Calculated properties

Within r2SCAN, GaCrSe3 (Pnma) is found to have a magnetic moment of 0.00 μB per formula unit. Mg8Cd16Zn7CoSe32 (I-4) was studied in r²SCAN+rVV10 (remark: the magnetic order is undecided), where its magnetic moment equals 3.00 μB per formula unit.